Simulation summary

LaAu2InGe (P4/nmm)
functional: r2SCAN
cell volume per atom: 22.3 A^3/atom